Task: estimate the r2SCAN result for CsScW2O8 (P-3m1).
Answer: strongest IR peak position (770–1250 cm⁻¹) 808 cm⁻¹, strength of the most intense infrared absorption line from 770 to 1250 cm⁻¹, normalised to the whole-spectrum total 59 %, IR intensity of the strongest mode between 770 and 1250 cm⁻¹ 5899 km/mol per formula unit and volume-normalized sum of IR mode intensities from 770 to 1250 cm⁻¹ 31.45 km/mol per Å³

Q: What does r2SCAN give for Li1 N3 Si2 (Cmc2<sub>1</sub>) (remark: with a line 99% as strong at 850 cm⁻¹)?
A: The strongest IR peak position (770–1250 cm⁻¹) is 813 cm⁻¹.